Computed values

compound & symmetry & theory & remark & result \\
\hline
GaSiO$_3$ & P$\bar{3}$1m & r2SCAN meta-GGA & - & volume of the conventional unit cell (10 atoms) 115.0 Å³ \\
CuAsO$_4$ & C2/c & r2SCAN meta-GGA & - & volume of the conventional unit cell 284.2 Å³; number of formula units Z 4 \\
BaCu$_2$Se$_2$ & I4/mmm & r2SCAN meta-GGA & - & volume of the conventional unit cell 217.2 Å³; number of formula units Z 2 \\
SnSc2Se4 & R-3m & DFT-LDA & - & volume of the conventional unit cell (hexagonal axes) 501.5 Å³; number of atoms in the cell 21 \\
rock-salt CoO & Fm-3m & r²SCAN+rVV10 & - & volume of the conventional unit cell 74.96 Å³; number of formula units Z 4 \\
wurtz-kesterite Ag$_2$ZnSiS$_4$ & - & DFT (PBEsol) & - & volume of the conventional unit cell 323.1 Å³; number of formula units Z 2; volume per atom 20.19 Å³ \\
ZrPt$_7$ & Fm$\bar{3}$m & r2SCAN meta-GGA & - & volume of the conventional unit cell (Z = 4) 506.2 Å³ \\
TiPdHg2 & P4/mmm & AM05 & not the ground state & volume of the conventional unit cell (4 atoms) 70.93 Å³ \\
Zr$_2$In & I4/mmm & SG4 & - & volume of the conventional unit cell 131.8 Å³; number of formula units Z 2 \\
ZrTi2PdNi3P4 & Pm & r2SCAN meta-GGA & - & volume of the conventional unit cell (11 atoms) 155.9 Å³ \\
MgHfPdAg & F$\bar{4}$3m & r2SCAN meta-GGA & - & volume of the conventional unit cell 284.2 Å³; number of formula units Z 4; volume per atom 17.76 Å³ \\
CsKMg$_2$Sb$_2$ & P4mm & mBEEF & - & volume of the conventional unit cell 212.3 Å³; number of formula units Z 1 \\
wurtzite mercury selenide & P6$_3$mc & PBE+D3(BJ) & - & volume of the conventional unit cell 119.6 Å³; number of atoms in the cell 4 \\
α-mercury sulfide & - & r2SCAN meta-GGA & - & volume of the conventional unit cell (6 atoms) 152.1 Å³ \\
CaRh$_2$Si$_2$ & I4/mmm & DFT (PBEsol) & - & volume of the conventional unit cell 163.2 Å³; number of formula units Z 2 \\
LuCo$_3$B$_2$ & P6/mmm & r2SCAN meta-GGA & - & volume of the conventional unit cell 62.58 Å³; number of formula units Z 1; volume per atom 10.43 Å³ \\
AlGa$_3$N$_4$ & P3m1 & DFT (PBEsol) & - & volume of the conventional unit cell 89.12 Å³; number of formula units Z 1 \\
Au$_3$Pd & I4/mmm & r2SCAN meta-GGA & - & volume of the conventional unit cell 134.6 Å³; number of formula units Z 2 \\
FeNi2P2 & P3m1 & r2SCAN meta-GGA & - & volume of the conventional unit cell 59.45 Å³; number of formula units Z 1; volume per atom 11.89 Å³ \\
Ir$_7$Pt & Fm$\bar{3}$m & r2SCAN meta-GGA & - & volume of the conventional unit cell 458.2 Å³; number of formula units Z 4 \\
HfTi$_2$VO$_8$ & P$\bar{4}$m2 & PET-OMat-S (machine-learned potential) & - & volume of the conventional unit cell (12 atoms) 147.4 Å³ \\
C40 tantalum digermanide & - & DFT-LDA & - & volume of the conventional unit cell 141.0 Å³; number of formula units Z 3 \\
Ba$_2$Au$_2$Sn & C2/c & r2SCAN meta-GGA & - & volume of the conventional unit cell 605.4 Å³; number of atoms in the cell 20 \\
TaCu$_2$In & Fm$\bar{3}$m & HSE06 hybrid DFT & - & volume of the conventional unit cell (Z = 4) 246.6 Å³ \\
GaC$_3$ & R$\bar{3}$m & r2SCAN meta-GGA & - & volume of the conventional unit cell (hexagonal axes, Z = 6) 217.9 Å³; volume per atom 9.080 Å³ \\
yttrium fluoride & Pm$\bar{3}$m & PET-MAD-S 1.6 (machine-learned potential) & - & volume of the conventional unit cell 82.16 Å³; number of formula units Z 1 \\
Hg$_2$Cd & I4/mmm & r2SCAN meta-GGA & - & volume of the conventional unit cell 143.1 Å³; number of atoms in the cell 6 \\
Cu$_2$ZnSiTe$_4$ & Aem2 & r2SCAN meta-GGA & - & volume of the conventional unit cell 858.0 Å³; number of formula units Z 4 \\
lanthanum & I4/mmm & r2SCAN meta-GGA & - & volume of the conventional unit cell (2 atoms) 73.83 Å³; volume per atom 36.92 Å³ \\
CrRh$_4$ & I4/mmm & r2SCAN meta-GGA & - & volume of the conventional unit cell (Z = 2) 136.0 Å³; volume per atom 13.60 Å³ \\
InGaPAs & R3m & DFT (PBE) & - & volume of the conventional unit cell (hexagonal axes) 602.7 Å³; number of atoms in the cell 24; volume per atom 25.11 Å³ \\
GeSiN$_2$S & P2$_1$/c & r²SCAN+rVV10 & - & volume of the conventional unit cell (40 atoms) 576.4 Å³ \\